Computed values

Compound; Space group; Theory; Result
NbMo2Se4S2; R3m; r2SCAN+rVV10; "E_above_hull 6 meV atom⁻¹; cohesive energy 4.88 eV per atom; density of states at the Fermi energy 0.27 per eV per atom; unrenormalized Sommerfeld coefficient γ0 5.85 mJ/(mol K²); ρ 6.05 g cm⁻³"
ScRh4PdGa2; P4/mmm; r2SCAN; "E_above_hull 80 meV atom⁻¹; cohesive energy 5.11 eV per atom; density of states at the Fermi energy 0.75 per eV per atom; unrenormalized Sommerfeld coefficient γ0 14.08 mJ/(mol K²); ρ 10.09 g cm⁻³"
Ba8Pd5Ag; I-4; r2SCAN; "E_above_hull 27 meV atom⁻¹; cohesive energy 3.29 eV per atom; density of states at the Fermi energy 0.66 per eV per atom; unrenormalized Sommerfeld coefficient γ0 21.8 mJ/(mol K²); ρ 5.96 g cm⁻³"
MgIrIn2; Cmcm; r2SCAN; "E_above_hull 17 meV atom⁻¹; cohesive energy 3.73 eV per atom; density of states at the Fermi energy 0.34 per eV per atom; unrenormalized Sommerfeld coefficient γ0 3.20 mJ/(mol K²); ρ 9.14 g cm⁻³; SOC-corrected formation energy -0.310 eV per atom"
BaLaCu2Si2; P-3m1; r2SCAN; "E_above_hull 39 meV atom⁻¹; cohesive energy 4.35 eV per atom; density of states at the Fermi energy 0.34 per eV per atom; unrenormalized Sommerfeld coefficient γ0 4.80 mJ/(mol K²); ρ 5.45 g cm⁻³"
Th6RuSn2; P-62m; r2SCAN; "E_above_hull 13 meV atom⁻¹; cohesive energy 5.86 eV per atom; density of states at the Fermi energy 0.89 per eV per atom; unrenormalized Sommerfeld coefficient γ0 18.90 mJ/(mol K²); ρ 10.97 g cm⁻³; SOC-corrected formation energy -0.490 eV per atom"
Sr4Ag2Zn; R-3m; r2SCAN; "E_above_hull 68 meV atom⁻¹; cohesive energy 2.21 eV per atom; density of states at the Fermi energy 0.81 per eV per atom; unrenormalized Sommerfeld coefficient γ0 13.44 mJ/(mol K²); ρ 4.44 g cm⁻³"
ZrRu4Ga3; R-3m; r2SCAN; "E_above_hull 10 meV atom⁻¹; cohesive energy 5.41 eV per atom; density of states at the Fermi energy 0.70 per eV per atom; unrenormalized Sommerfeld coefficient γ0 13.28 mJ/(mol K²); ρ 10.14 g cm⁻³"
Ba2LaIrO6; Fm-3m; r2SCAN; "E_above_hull 0.0 meV atom⁻¹; cohesive energy 5.75 eV per atom; density of states at the Fermi energy 0.33 per eV per atom; unrenormalized Sommerfeld coefficient γ0 7.7 mJ/(mol K²); ρ 7.37 g cm⁻³; SOC-corrected formation energy -2.546 eV per atom"
Tl3Ba2NpTe6; C2/m; r2SCAN+rVV10; "E_above_hull 92 meV atom⁻¹; cohesive energy 3.68 eV per atom; density of states at the Fermi energy 0.52 per eV per atom; unrenormalized Sommerfeld coefficient γ0 14.8 mJ/(mol K²); ρ 6.84 g cm⁻³; SOC-corrected formation energy -1.026 eV per atom"
Na2Cu2ZrSe4; C2/m; r2SCAN; "E_above_hull 9 meV atom⁻¹; cohesive energy 3.95 eV per atom; density of states at the Fermi energy 0.05 per eV per atom; unrenormalized Sommerfeld coefficient γ0 1.08 mJ/(mol K²); ρ 5.11 g cm⁻³"
Zr2Fe7; C2/m; r2SCAN; "E_above_hull 29 meV atom⁻¹; cohesive energy 5.01 eV per atom; density of states at the Fermi energy 0.57 per eV per atom; unrenormalized Sommerfeld coefficient γ0 12.15 mJ/(mol K²); ρ 7.55 g cm⁻³"
Mn3Sn2Ge; P6/mmm; r2SCAN; "E_above_hull 91 meV atom⁻¹; cohesive energy 3.37 eV per atom; density of states at the Fermi energy 0.38 per eV per atom; unrenormalized Sommerfeld coefficient γ0 5.34 mJ/(mol K²); ρ 7.29 g cm⁻³; SOC-corrected formation energy -0.017 eV per atom"
TiTaMnCo; F-43m; r2SCAN; "E_above_hull 54 meV atom⁻¹; cohesive energy 5.36 eV per atom; density of states at the Fermi energy 0.50 per eV per atom; unrenormalized Sommerfeld coefficient γ0 4.76 mJ/(mol K²); ρ 10.4 g cm⁻³; SOC-corrected formation energy -0.221 eV per atom"
Hf2V3Ru; P6_3/mmc; r2SCAN; "E_above_hull 9 meV atom⁻¹; cohesive energy 5.83 eV per atom; density of states at the Fermi energy 0.60 per eV per atom; unrenormalized Sommerfeld coefficient γ0 8.52 mJ/(mol K²); ρ 10.5 g cm⁻³; SOC-corrected formation energy -0.328 eV per atom"
Cu8AuSe6; R-3; r2SCAN; "E_above_hull 86 meV atom⁻¹; cohesive energy 3.41 eV per atom; density of states at the Fermi energy 0.45 per eV per atom; unrenormalized Sommerfeld coefficient γ0 16.1 mJ/(mol K²); ρ 7.18 g cm⁻³; SOC-corrected formation energy -0.094 eV per atom"